| Crystal | Symmetry | Case | Method | Defect's donor level by DD-RSH-CAM, below the conduction-band bottom [eV] | Defect's deepest level by DD-RSH-CAM, from the nearer band edge [eV] |
|---|---|---|---|---|---|
| Mg₃Se₂S | Cc | Mn_Mg | the study of a defect in DD-RSH-CAM (with r2SCAN+rVV10's lattice and size correction) | 4.46 | 0.34 |